DFT results

LaMg2Rh2 (No. 139) | r2SCAN | ΔE_hull: 57 meV per atom | cohesive energy per atom: 4.17 eV atom⁻¹ | DOS at the Fermi level: 0.42 per eV per atom | bare linear specific-heat coefficient γ_b: 5.00 mJ/(mol K²) | density: 6.40 g cm⁻³
CaPt4Sb2 (No. 136) | r2SCAN | ΔE_hull: 130 meV per atom | cohesive energy per atom: 4.84 eV atom⁻¹ | DOS at the Fermi level: 0.42 per eV per atom | bare linear specific-heat coefficient γ_b: 7.00 mJ/(mol K²) | density: 12.86 g cm⁻³ | formation enthalpy with spin-orbit coupling: -0.527 eV atom⁻¹
FeRu5Ga4 (P4/mmm) | r2SCAN | ΔE_hull: 24 meV per atom | cohesive energy per atom: 5.02 eV atom⁻¹ | DOS at the Fermi level: 0.85 per eV per atom | bare linear specific-heat coefficient γ_b: 20.1 mJ/(mol K²) | density: 10.44 g cm⁻³
CuFe2O8Sr3 (No. 47) | r2SCAN | ΔE_hull: 14 meV per atom | cohesive energy per atom: 5.13 eV atom⁻¹ | DOS at the Fermi level: 0.14 per eV per atom | bare linear specific-heat coefficient γ_b: 4.5 mJ/(mol K²) | density: 5.61 g cm⁻³
CaPd4ZnGa2 (R-3m) | r2SCAN | ΔE_hull: 108 meV per atom | cohesive energy per atom: 3.86 eV atom⁻¹ | DOS at the Fermi level: 0.36 per eV per atom | bare linear specific-heat coefficient γ_b: 6.72 mJ/(mol K²) | density: 8.28 g cm⁻³
Ag5LaMg4 (No. 123) | r2SCAN | ΔE_hull: 42 meV per atom | cohesive energy per atom: 2.71 eV atom⁻¹ | DOS at the Fermi level: 0.45 per eV per atom | bare linear specific-heat coefficient γ_b: 10.6 mJ/(mol K²) | density: 6.54 g cm⁻³
TaNb2B2 (P4/mbm) | r2SCAN | ΔE_hull: 0.0 meV per atom | cohesive energy per atom: 7.37 eV atom⁻¹ | DOS at the Fermi level: 0.26 per eV per atom | bare linear specific-heat coefficient γ_b: 3.05 mJ/(mol K²) | density: 10.18 g cm⁻³ | formation enthalpy with spin-orbit coupling: -0.727 eV atom⁻¹
As5ScZr4 (No. 71) | r2SCAN | ΔE_hull: 42 meV per atom | cohesive energy per atom: 5.46 eV atom⁻¹ | DOS at the Fermi level: 0.46 per eV per atom | bare linear specific-heat coefficient γ_b: 10.8 mJ/(mol K²) | density: 6.41 g cm⁻³
AuRh3Zr4 (No. 44) | r2SCAN | ΔE_hull: 0.0 meV per atom | cohesive energy per atom: 6.12 eV atom⁻¹ | DOS at the Fermi level: 0.81 per eV per atom | bare linear specific-heat coefficient γ_b: 15.36 mJ/(mol K²) | density: 9.67 g cm⁻³ | formation enthalpy with spin-orbit coupling: -0.818 eV atom⁻¹
Ba6PtZn (No. 163) | r2SCAN | ΔE_hull: 40 meV per atom | cohesive energy per atom: 2.73 eV atom⁻¹ | DOS at the Fermi level: 0.66 per eV per atom | bare linear specific-heat coefficient γ_b: 12.56 mJ/(mol K²) | density: 4.24 g cm⁻³ | formation enthalpy with spin-orbit coupling: -0.291 eV atom⁻¹
HfNbSn (No. 107) | r2SCAN | ΔE_hull: 94 meV per atom | cohesive energy per atom: 5.61 eV atom⁻¹ | DOS at the Fermi level: 0.51 per eV per atom | bare linear specific-heat coefficient γ_b: 3.63 mJ/(mol K²) | density: 10.6 g cm⁻³ | formation enthalpy with spin-orbit coupling: -0.259 eV atom⁻¹
Ir7Zn5B3 (Pmma) | r2SCAN | ΔE_hull: 0.0 meV per atom | cohesive energy per atom: 5.37 eV atom⁻¹ | DOS at the Fermi level: 0.26 per eV per atom | bare linear specific-heat coefficient γ_b: 9.3 mJ/(mol K²) | density: 15.17 g cm⁻³ | formation enthalpy with spin-orbit coupling: -0.297 eV atom⁻¹